Computed values

Crystal, Symmetry, Theory, Average volume per atom [Å³/atom]
ZrIr6Al5, Cmmm, r2SCAN, 14.3
Ba3Ni3As4, C2/c, r2SCAN, 24.6